First-principles data

Q: What does PBEsol+DMFT at 600 K with a fixed double counting, paramagnetic give for Mn$_{2}$Co$_{2}$N (P4/mmm) (double counting: fixed, kelvin: 600)?
A: The paramagnet's gap by DMFT is 0.0 eV, the paramagnet's largest lasting local moment along one axis by DMFT is 3.3 μB and the largest instantaneous local moment along one axis by DMFT is 3.53 μB.

Q: What does PBEsol+DMFT at 600 K with a fixed double counting, paramagnetic give for V2N (Pnnm) (double counting: fixed, kelvin: 600)?
A: The paramagnet's gap by DMFT is 0.0 eV, the mass enhancement by DMFT is 1.3, the electronic heat capacity coefficient γ by DMFT, per formula unit is 5.7 mJ/(mol K²), the paramagnet's largest lasting local moment along one axis by DMFT is 0.1 μB and the largest instantaneous local moment along one axis by DMFT is 1.80 μB.

Task: estimate the PBEsol+DMFT at 600 K with a fixed double counting, paramagnetic result for Fe$_{3}$Co$_{2}$ (R$\bar{3}$m) (double counting: fixed, kelvin: 600).
Answer: paramagnet's gap by DMFT 0.0 eV, paramagnet's largest lasting local moment along one axis by DMFT 2.2 μB and largest instantaneous local moment along one axis by DMFT 2.58 μB

Task: estimate the PBEsol+DMFT at 1200 K, paramagnetic result for Na$_{3}$SrMnO$_{5}$ (P1) (double counting: following, kelvin: 1200).
Answer: paramagnet's gap by DMFT 0.7 eV, paramagnet's largest lasting local moment along one axis by DMFT 2.1 μB and largest instantaneous local moment along one axis by DMFT 2.48 μB

Task: estimate the PBEsol+DMFT at 600 K with a fixed double counting, paramagnetic result for Fe$_{3}$CoB$_{8}$ (Pm) (double counting: fixed, kelvin: 600).
Answer: paramagnet's gap by DMFT 0.0 eV, mass enhancement by DMFT 1.3, electronic heat capacity coefficient γ by DMFT, per formula unit 20.5 mJ/(mol K²), paramagnet's largest lasting local moment along one axis by DMFT 0.2 μB and largest instantaneous local moment along one axis by DMFT 1.68 μB

Task: estimate the PBEsol+DMFT at 600 K, paramagnetic result for CrSeBr (P4$_{2}$/mmc) (double counting: following, kelvin: 600).
Answer: paramagnet's gap by DMFT 0.6 eV, paramagnet's largest lasting local moment along one axis by DMFT 3.2 μB and largest instantaneous local moment along one axis by DMFT 3.43 μB

Q: What does PBEsol+DMFT at 600 K with a fixed double counting, paramagnetic give for NiSe (P4/nmm) (double counting: fixed, kelvin: 600)?
A: The paramagnet's gap by DMFT is 0.0 eV, the mass enhancement by DMFT is 1.4, the electronic heat capacity coefficient γ by DMFT, per formula unit is 7.9 mJ/(mol K²), the paramagnet's largest lasting local moment along one axis by DMFT is 0.2 μB and the largest instantaneous local moment along one axis by DMFT is 1.08 μB.

Task: estimate the PBEsol+DMFT at 600 K, paramagnetic result for Sr$_{2}$MnO$_{3}$(OH) (P2$_{1}$) (double counting: following, kelvin: 600).
Answer: paramagnet's gap by DMFT 1.3 eV, paramagnet's largest lasting local moment along one axis by DMFT 3.8 μB and largest instantaneous local moment along one axis by DMFT 3.92 μB

Task: estimate the PBEsol+DMFT at 600 K, paramagnetic result for K$_{2}$Cu$_{3}$ScO$_{6}$ (R$\bar{3}$m) (double counting: following, kelvin: 600).
Answer: paramagnet's gap by DMFT 0.0 eV, mass enhancement by DMFT 2.5, electronic heat capacity coefficient γ by DMFT, per formula unit 50.8 mJ/(mol K²), paramagnet's largest lasting local moment along one axis by DMFT 0.5 μB and largest instantaneous local moment along one axis by DMFT 0.89 μB

Q: What does PBEsol+DMFT at 600 K, paramagnetic give for CaLaV2O6 (R32) (double counting: following, kelvin: 600)?
A: The paramagnet's gap by DMFT is 0.0 eV, the mass enhancement by DMFT is 2.6, the electronic heat capacity coefficient γ by DMFT, per formula unit is 33.4 mJ/(mol K²), the paramagnet's largest lasting local moment along one axis by DMFT is 1.0 μB and the largest instantaneous local moment along one axis by DMFT is 1.77 μB.

Task: estimate the PBEsol+DMFT at 600 K with a fixed double counting, paramagnetic result for NdMnNiGe2 (I-4m2) (double counting: fixed, kelvin: 600) (remark: 4f levels left out; 4f moments left out).
Answer: paramagnet's gap by DMFT 0.0 eV, paramagnet's largest lasting local moment along one axis by DMFT 3.1 μB and largest instantaneous local moment along one axis by DMFT 3.37 μB

Task: estimate the PBEsol+DMFT at 600 K with no U on the anions, paramagnetic result for MnGe(BO$_{3}$)$_{2}$ (R$\bar{3}$) (double counting: following, kelvin: 600).
Answer: paramagnet's gap by DMFT 3.4 eV, paramagnet's largest lasting local moment along one axis by DMFT 4.8 μB and largest instantaneous local moment along one axis by DMFT 4.86 μB

Q: What does PBEsol+DMFT at 600 K with a fixed double counting, paramagnetic give for Th3Co3Sb4 (I-43d)?
A: The paramagnet's gap by DMFT is 0.0 eV, the mass enhancement by DMFT is 1.4, the electronic heat capacity coefficient γ by DMFT, per formula unit is 61.3 mJ/(mol K²), the largest instantaneous local moment along one axis by DMFT is 1.44 μB and the paramagnet's largest lasting local moment along one axis by DMFT is 0.4 μB.

Q: What does PBEsol+DMFT at 600 K with a fixed double counting, paramagnetic give for NiVS$_{2}$ (P2/c) (double counting: fixed, kelvin: 600)?
A: The paramagnet's gap by DMFT is 0.0 eV, the mass enhancement by DMFT is 2.9, the electronic heat capacity coefficient γ by DMFT, per formula unit is 34.7 mJ/(mol K²), the paramagnet's largest lasting local moment along one axis by DMFT is 1.7 μB and the largest instantaneous local moment along one axis by DMFT is 2.37 μB.

Q: What does PBEsol+DMFT at 1200 K with U = 7 eV and J = 0.7 eV, paramagnetic give for PrNiTeO$_{6}$ (C2) (u: 7.0, j: 0.7, double counting: following, kelvin: 1200) (remark: 4f levels left out; 4f moments left out)?
A: The paramagnet's gap by DMFT is 1.1 eV, the paramagnet's largest lasting local moment along one axis by DMFT is 1.8 μB and the largest instantaneous local moment along one axis by DMFT is 1.81 μB.

Q: What does PBEsol+DMFT at 600 K, paramagnetic give for BaMnAsH (P4/nmm) (double counting: following, kelvin: 600)?
A: The paramagnet's gap by DMFT is 1.1 eV, the paramagnet's largest lasting local moment along one axis by DMFT is 4.6 μB and the largest instantaneous local moment along one axis by DMFT is 4.64 μB.